Simulation summary

MoNi₄Pt₅ in P4/mmm; r2SCAN with spin–orbit coupling; magneto-crystalline anisotropy energy density K_MCA: 1.29 MJ/m³; magneto-crystalline anisotropy energy E_MCA: 0.27 meV per magnetic atom